DFT results

PBE0 predicts that L10 iron platinum has a unit cell volume (2 atoms) of 28.56 Å³.